Simulation summary

Mn2FeSi (F-43m); r2SCAN; magnetic moment per formula unit: 2.0 μB
HgCd2 (Fmm2); r2SCAN+rVV10; magnetic moment per formula unit: 0.00 μB
VSnS2Se2 (P-3m1); BEEF-vdW (remark: another spin order may be lower); magnetic moment per formula unit: 1.04 μB
RbNiCrF6 (F-43m); r2SCAN; magnetic moment per formula unit: 5.00 μB
TaTi3Cu6Ga2 (Cm); v2-sregTM (remark: another spin order may be lower); magnetic moment per formula unit: 3.41 μB
Mn3Co (P4/mmm); PBEsol (remark: doubtful); magnetic moment per formula unit: 5.77 μB
TlBi7V8O32 (P2); r2SCAN; magnetic moment per formula unit: 0.00 μB
ZrSb (Cmcm); r2SCAN (remark: the magnetic order is undecided); magnetic moment per formula unit: 0.1 μB
Fe2O3 (C2/m); r2SCAN+U+rVV10; magnetic moment per formula unit: 0.00 μB
Ba3Gd2Th5As10 (R-3m); r2SCAN+rVV10 (remark: the magnetic order is undecided); magnetic moment per formula unit: 14.17 μB
RbScTe2 (R-3m); PBE; magnetic moment per formula unit: 0.00 μB
PrFeO3 (Pnma); r2SCAN+U (remark: 4f moments left out); magnetic moment per formula unit: 0.00 μB